formula & symmetry & theory & remark & ionic contribution to the Pockels coefficient r$_{32}$ [pm/V] & ionic contribution to the Pockels coefficient r$_{43}$ [pm/V] & ionic contribution to the Pockels coefficient r$_{41}$ [pm/V] & ionic contribution to the Pockels coefficient r$_{12}$ [pm/V] & ionic contribution to the Pockels coefficient r$_{52}$ [pm/V] & ionic contribution to the Pockels coefficient r$_{61}$ [pm/V] \\
\hline
BaHfGe2O7 & C2 & r2SCAN meta-GGA & signs depend on the cell's orientation & -1.79 & -1.76 & 1.02 & -0.93 & 0.45 & 0.33 \\